{"formula": "La2MnRhSi4", "sg": "Amm2", "xc": "r²SCAN", "E_hull [meV atom⁻¹]": 16, "E_coh per atom [eV atom⁻¹]": 5.22, "DOS at the Fermi level [per eV per atom]": 0.43, "bare electronic specific heat coefficient γ [mJ/(mol K²)]": 8.08, "density [g/cm^3]": 5.94}
{"formula": "Mg3Ag4Ga", "sg": "Immm", "xc": "r²SCAN", "E_hull [meV atom⁻¹]": 27, "E_coh per atom [eV atom⁻¹]": 2.57, "DOS at the Fermi level [per eV per atom]": 0.27, "bare electronic specific heat coefficient γ [mJ/(mol K²)]": 5.04, "density [g/cm^3]": 6.70}
{"formula": "SrIrGa2", "sg": "#59", "xc": "r²SCAN", "E_hull [meV atom⁻¹]": 46, "E_coh per atom [eV atom⁻¹]": 4.25, "DOS at the Fermi level [per eV per atom]": 0.48, "bare electronic specific heat coefficient γ [mJ/(mol K²)]": 4.52, "density [g/cm^3]": 8.02, "formation energy E_f calculated with spin–orbit coupling (SOC) [eV atom⁻¹]": -0.596}
{"formula": "Co2NiSi", "sg": "#123", "xc": "r²SCAN", "E_hull [meV atom⁻¹]": 56, "E_coh per atom [eV atom⁻¹]": 4.96, "DOS at the Fermi level [per eV per atom]": 0.35, "bare electronic specific heat coefficient γ [mJ/(mol K²)]": 3.36, "density [g/cm^3]": 7.95}
{"formula": "NiCoSe4", "sg": "#14", "xc": "r²SCAN", "E_hull [meV atom⁻¹]": 12, "E_coh per atom [eV atom⁻¹]": 3.57, "DOS at the Fermi level [per eV per atom]": 0.23, "bare electronic specific heat coefficient γ [mJ/(mol K²)]": 3.30, "density [g/cm^3]": 6.81}
{"formula": "SrCoGa5", "sg": "P4/mmm", "xc": "r²SCAN", "E_hull [meV atom⁻¹]": 190, "E_coh per atom [eV atom⁻¹]": 3.17, "DOS at the Fermi level [per eV per atom]": 0.33, "bare electronic specific heat coefficient γ [mJ/(mol K²)]": 5.46, "density [g/cm^3]": 6.37}
{"formula": "Mg2TlIn", "sg": "#166", "xc": "r²SCAN", "E_hull [meV atom⁻¹]": 25, "E_coh per atom [eV atom⁻¹]": 2.05, "DOS at the Fermi level [per eV per atom]": 0.34, "bare electronic specific heat coefficient γ [mJ/(mol K²)]": 3.16, "density [g/cm^3]": 6.41, "formation energy E_f calculated with spin–orbit coupling (SOC) [eV atom⁻¹]": -0.093}
{"formula": "MgPd2In", "sg": "Fm-3m", "xc": "r²SCAN", "E_hull [meV atom⁻¹]": 0.0, "E_coh per atom [eV atom⁻¹]": 3.78, "DOS at the Fermi level [per eV per atom]": 0.35, "bare electronic specific heat coefficient γ [mJ/(mol K²)]": 3.32, "density [g/cm^3]": 8.81}
{"formula": "La2VN3", "sg": "C2/c", "xc": "r²SCAN", "E_hull [meV atom⁻¹]": 0.0, "E_coh per atom [eV atom⁻¹]": 5.99, "DOS at the Fermi level [per eV per atom]": 0.30, "bare electronic specific heat coefficient γ [mJ/(mol K²)]": 4.26, "density [g/cm^3]": 6.74}
{"formula": "V2GeC", "sg": "#160", "xc": "r²SCAN", "E_hull [meV atom⁻¹]": 34, "E_coh per atom [eV atom⁻¹]": 5.71, "DOS at the Fermi level [per eV per atom]": 0.62, "bare electronic specific heat coefficient γ [mJ/(mol K²)]": 5.84, "density [g/cm^3]": 6.62, "experiment": "V2GeC (MAX phase, P63/mmc): Sommerfeld coefficient 19 mJ/(mol K²) (low-temperature heat capacity); V2GeC (P63/mmc): density 6.49 g/cm³ (theoretical density from lattice parameters)"}
{"formula": "Sc3Mn2Ge3", "sg": "P63/mcm", "xc": "r²SCAN", "E_hull [meV atom⁻¹]": 109, "E_coh per atom [eV atom⁻¹]": 4.40, "DOS at the Fermi level [per eV per atom]": 0.56, "bare electronic specific heat coefficient γ [mJ/(mol K²)]": 10.48, "density [g/cm^3]": 5.36}
{"formula": "Mo5Ge3C", "sg": "#193", "xc": "r²SCAN", "E_hull [meV atom⁻¹]": 78, "E_coh per atom [eV atom⁻¹]": 5.34, "DOS at the Fermi level [per eV per atom]": 0.65, "bare electronic specific heat coefficient γ [mJ/(mol K²)]": 13.68, "density [g/cm^3]": 9.34}
{"formula": "La12Co6Zn", "sg": "#204", "xc": "r²SCAN", "E_hull [meV atom⁻¹]": 72, "E_coh per atom [eV atom⁻¹]": 4.07, "DOS at the Fermi level [per eV per atom]": 0.85, "bare electronic specific heat coefficient γ [mJ/(mol K²)]": 38.2, "density [g/cm^3]": 6.65}
{"formula": "LaIrSn", "sg": "#62", "xc": "r²SCAN", "E_hull [meV atom⁻¹]": 15, "E_coh per atom [eV atom⁻¹]": 5.64, "DOS at the Fermi level [per eV per atom]": 0.53, "bare electronic specific heat coefficient γ [mJ/(mol K²)]": 3.75, "density [g/cm^3]": 10.71, "formation energy E_f calculated with spin–orbit coupling (SOC) [eV atom⁻¹]": -0.856}
{"formula": "Ca3Pd7As4", "sg": "#12", "xc": "r²SCAN", "E_hull [meV atom⁻¹]": 2, "E_coh per atom [eV atom⁻¹]": 4.14, "DOS at the Fermi level [per eV per atom]": 0.45, "bare electronic specific heat coefficient γ [mJ/(mol K²)]": 15.0, "density [g/cm^3]": 7.65}
{"formula": "Zr3AlS", "sg": "#63", "xc": "r²SCAN", "E_hull [meV atom⁻¹]": 5, "E_coh per atom [eV atom⁻¹]": 5.71, "DOS at the Fermi level [per eV per atom]": 0.62, "bare electronic specific heat coefficient γ [mJ/(mol K²)]": 7.30, "density [g/cm^3]": 5.48}
{"formula": "Y2RhPt5", "sg": "#55", "xc": "r²SCAN", "E_hull [meV atom⁻¹]": 18, "E_coh per atom [eV atom⁻¹]": 6.23, "DOS at the Fermi level [per eV per atom]": 0.89, "bare electronic specific heat coefficient γ [mJ/(mol K²)]": 16.80, "density [g/cm^3]": 15.33, "formation energy E_f calculated with spin–orbit coupling (SOC) [eV atom⁻¹]": -0.933}
{"formula": "Ti6C4Sb", "sg": "#63", "xc": "r²SCAN", "E_hull [meV atom⁻¹]": 20, "E_coh per atom [eV atom⁻¹]": 6.44, "DOS at the Fermi level [per eV per atom]": 0.28, "bare electronic specific heat coefficient γ [mJ/(mol K²)]": 7.3, "density [g/cm^3]": 5.52, "formation energy E_f calculated with spin–orbit coupling (SOC) [eV atom⁻¹]": -0.884}
{"formula": "BaPd2Zn5", "sg": "#71", "xc": "r²SCAN", "E_hull [meV atom⁻¹]": 87, "E_coh per atom [eV atom⁻¹]": 2.56, "DOS at the Fermi level [per eV per atom]": 0.45, "bare electronic specific heat coefficient γ [mJ/(mol K²)]": 8.48, "density [g/cm^3]": 7.25}
{"formula": "MnZr6Cl15", "sg": "#229", "xc": "r²SCAN+rVV10", "E_hull [meV atom⁻¹]": 41, "E_coh per atom [eV atom⁻¹]": 4.65, "DOS at the Fermi level [per eV per atom]": 0.05, "bare electronic specific heat coefficient γ [mJ/(mol K²)]": 2.4, "density [g/cm^3]": 3.56}
{"formula": "NpB6", "sg": "Pm-3m", "xc": "r²SCAN", "E_hull [meV atom⁻¹]": 0.0, "E_coh per atom [eV atom⁻¹]": 6.40, "DOS at the Fermi level [per eV per atom]": 0.25, "bare electronic specific heat coefficient γ [mJ/(mol K²)]": 4.13, "density [g/cm^3]": 7.25, "formation energy E_f calculated with spin–orbit coupling (SOC) [eV atom⁻¹]": -0.436}
{"formula": "Sc2Mg3Fe2", "sg": "#65", "xc": "r²SCAN", "E_hull [meV atom⁻¹]": 82, "E_coh per atom [eV atom⁻¹]": 3.22, "DOS at the Fermi level [per eV per atom]": 0.42, "bare electronic specific heat coefficient γ [mJ/(mol K²)]": 6.86, "density [g/cm^3]": 3.27}
{"formula": "Y6Al2ON", "sg": "Fm-3m", "xc": "r²SCAN", "E_hull [meV atom⁻¹]": 0.0, "E_coh per atom [eV atom⁻¹]": 5.24, "DOS at the Fermi level [per eV per atom]": 0.48, "bare electronic specific heat coefficient γ [mJ/(mol K²)]": 11.3, "density [g/cm^3]": 4.81}
{"formula": "Fe2CuAl", "sg": "#139", "xc": "r²SCAN", "E_hull [meV atom⁻¹]": 49, "E_coh per atom [eV atom⁻¹]": 4.35, "DOS at the Fermi level [per eV per atom]": 0.34, "bare electronic specific heat coefficient γ [mJ/(mol K²)]": 3.24, "density [g/cm^3]": 6.91}